First-principles data

At the PBEsol+DMFT at 600 K with a fixed double counting level, Hf6TcFe5 [Immm] shows a magnetic ions' share of the states at the poorer edge of the gap by DMFT, taken as 0 if there is no gap or a wide band sets it of 0.00 %.
At the r²SCAN+rVV10 with HSE06 band edges level, a Ba vacancy in BaGa2Se4 [Cccm] (remark: further charges may be stable) shows a zero phonon line (electron capture at charge -1) of 1.92 eV, a relaxation energy (electron capture at charge -1) of 0.33 eV, a mean phonon energy (electron capture at charge -1) of 22 meV, a lower bound on the Huang Rhys factor (electron capture at charge -1) of 14.7, a classical barrier to nonradiative capture (electron capture at charge -1) of 1.95 eV and an emission peak if radiative (electron capture at charge -1) of 1.59 eV.
At the r2SCAN level, SrNi4Sb12 [Im-3] shows a field gradient Vzz (Sr) of 0.00 ×10²¹ V/m², a field gradient Vzz (Ni) of -0.76 ×10²¹ V/m², a field gradient's asymmetry (Ni) of 0.00, a quadrupole coupling size (Ni) of 2.99 MHz, a highest NQR line (Ni) of 1.50 MHz and a field gradient Vzz (Sb) of -8.60 ×10²¹ V/m².
At the r²SCAN+rVV10 and r²SCAN level, tellurium dioxide [P-1] shows a mean longitudinal polar phonon of 60 meV.
According to r2SCAN, the Ti4VIr3 (100) surface [I4/mmm] (8.7 Å slab) has a net moment of 0.33 μB/atom.
According to r2SCAN, CaSc2 [P4/nmm] has a nearest neighbours (Sc–Sc) of 3.13 Å and a nearest neighbours (Ca–Sc) of 3.62 Å.
At the WC level, EuCu2Al [R-3m] shows a density of states within about 0.2 eV of the Fermi level of 1.120 states/eV per atom, a mean Fermi velocity of 2.649 10⁵ m/s, a spin polarisation near the Fermi level of 58.38 % and a largest spin moment on one atom of 6.691 μB.
At the MACE-MPA-0 (machine-learned potential) level, NbCoGa2 [P4/mmm] (-1% uniaxial strain along [100]) shows a volume of 14.2 Å³/atom.
According to r2SCAN, RbMg4Mn6O15 [Im-3m] has a magnon bandwidth of 169 meV, a spin wave stiffness of 227 meV Å² and an exchange stiffness of 6.7 pJ/m.
According to r2SCAN, BaAl4S7 [Pmn2_1] has an elastic constant (C11) of 59.1 GPa, an elastic constant (C12) of 22.1 GPa, an elastic constant (C13) of 17.3 GPa, an elastic constant (C22) of 73.0 GPa, an elastic constant (C23) of 15.2 GPa and an elastic constant (C33) of 77.8 GPa.
At the r2SCAN level, Ag2Nb3TeS6 [Amm2] shows a reflectance (450 nm) of 43 %, a reflectance (550 nm) of 37 %, a reflectance (633 nm) of 38 % and a reflectance (650 nm) of 38 %.
At the r2SCAN level, Rh3Zn2Ge [P-3m1] shows a resistivity times mean free path along worst axis of 31.0 ×10⁻¹⁶ Ω m².
At the r²SCAN+U level, CuCo3(PO4)4 [Pm] (calculated at 300 K) shows a median speed (heat carriers along the worst direction) of 1.8 km/s and a median lifetime (heat carriers along the worst direction) of 5.0 ps.
At the r2SCAN level, La6Mg22Al [Fm-3m] shows an electrons outside the atoms per formula unit of 1.01.
According to r²SCAN+D3(BJ), an atomically thin sheet of SnSSe [P6_3mc] (number of layers: 4) has a mean distance to the nearest neighbour of 2.627 Å, a height between the outermost atoms of 21.41 Å and a mean spacing of the layers of 6.125 Å.
According to r²SCAN+rVV10, Ba2GaBiP [P2_1/m] has a shear modulus of 14.3 GPa, a Young's modulus of 36.5 GPa, a Poisson ratio of 0.28, a density of 5.61 g/cm³, a hydrostatic bulk modulus of 26.3 GPa and a universal anisotropy index of 1.0.
According to r²SCAN+U, Mg2Mn2Ta2O9 [P-3c1] (calculated at 600 K) has a cubic forces at classical thermal displacements percent of harmonic of 23, a four phonon percent of heat carrying phonons scattering of 10 and a tunnelling percent of conductivity of 23.
According to r2SCAN, Mg3Ni2Si [Fd-3m] has a states at the Fermi level of 0.42 per eV per atom.
According to r²SCAN+rVV10, the ordered Mg0.5Cd0.5Te (01-18) surface [R3m] (outermost layer MgCdTe2, subsurface MgCdTe2) has a mean surface energy of 0.42 J/m² and a mean tensile surface stress averaged over directions of 0.3 N/m.
According to r2SCAN, CaZrIr2Al [I-4m2] has an absorption of a small sphere in water (400 to 700 nm) of 14 μm²/μm³ and an absorption of a small sphere in water (700 to 1350 nm) of 6.8 μm²/μm³.
According to r²SCAN+rVV10, FrLiCu2Cl4 [I222] has a hole mass (along b) of 1.8 m_e, a hole mass (along c) of 1.9 m_e and a hole mass (along a) of 3.2 m_e.
At the r²SCAN+rVV10 level, AlSiAsS [P3m1] shows a bulk modulus of 35 GPa.
At the r2SCAN level, Y2Ir3PdSi4 [P-4m2] shows a states at the Fermi level per eV per atom of its element (Y 4d) of 0.56, a states at the Fermi level per eV per atom of its element (Ir 5d) of 0.40, a states at the Fermi level per eV per atom of its element (Pd 4d) of 0.30 and a states at the Fermi level per eV per atom of its element (Si 3p) of 0.28.
At the r2SCAN level, Mn5Si3-type Zr5Si3 [P63/mcm] shows a rms displacement along one axis at 0 K (Zr) of 0.035 Å and a rms displacement along one axis at 0 K (Si) of 0.048 Å.
According to r²SCAN with HSE06 band edges, N substituting for O in ordered Mg0.75Zn0.25O [P4/mmm] (Wyckoff 1d, x = 0.5, y = 0.5, z = 0.5) has a zero phonon line (electron capture at charge 0) of 2.93 eV, a relaxation energy (electron capture at charge 0) of 0.88 eV, a mean phonon energy (electron capture at charge 0) of 65 meV, a lower bound on the Huang Rhys factor (electron capture at charge 0) of 13.5 and an emission peak if radiative (electron capture at charge 0) of 2.05 eV.
At the r²SCAN+rVV10 with HSE06 band edges level, C substituting for P in Cs2RbInP2 [Ibam] (defect formation energy minimized over growth conditions) shows a formation energy with Fermi level at valence band top (charge +3) of 2.63 eV, a formation energy with Fermi level at valence band top (charge +2) of 2.40 eV, a formation energy with Fermi level at valence band top (charge +1) of 2.79 eV, a formation energy with Fermi level at valence band top (charge 0) of 3.51 eV and a formation energy with Fermi level at valence band top (charge -1) of 5.22 eV.
At the r²SCAN+rVV10 level, Fd-3m La2Hf2O7(110) on Fm-3m CaF2(110) shows a work of separation of 1.10 J/m², a shortest distance across of 2.24 Å and an interface dipole of 0.27 eV.
According to r2SCAN, Ca2RhCuIn [Imm2] has a field gradient Vzz (Ca) of -2.40 ×10²¹ V/m², a field gradient's asymmetry (Ca) of 0.92, a quadrupole coupling size (Ca) of 2.37 MHz, a highest NQR line (Ca) of 0.462 MHz, a field gradient Vzz (Rh) of -5.69 ×10²¹ V/m² and a field gradient's asymmetry (Rh) of 0.88.
At the r2SCAN level, KZn2(BO3)Br2 [R32] (remark: signs depend on the cell's orientation) shows an ions' part of the Pockels coefficient (r11) of 0.08 pm/V and an ions' part of the Pockels coefficient (r41) of -0.06 pm/V.
At the r²SCAN + spin-orbit coupling level, InSb2Se [C2/m] (remark: The undoped crystal's own electrons and holes change the coefficient by 10 μV/K or more up to 10¹⁹ per cm³ at 300 K, up to 10²⁰ at 600 K and up to 10²⁰ at 900 K, and the second set's often at heavier doping and lower temperature too. Those values hang on the overlap, and on giving electrons and holes the same relaxation time. r2SCAN can close a real gap. HSE06 gives these bands a gap of 0.17 eV) shows a undoped Seebeck coefficient with scattering by density of states (300 K) of -40 μV/K and a undoped Seebeck coefficient with scattering by density of states (900 K) of 28 μV/K.
At the r²SCAN, against HSE06's band edges level, Co substituting for Ga in CuZn2GaTe4 [I-42m] shows a defect's acceptor level, above the valence-band top of 0.17 eV and a defect's deepest level, from the nearer band edge of 0.17 eV.
At the PBEsol level, the MnCoSi2 (100) surface [P2_1] (NM calculation) shows a surface energy of 2.50 J/m2.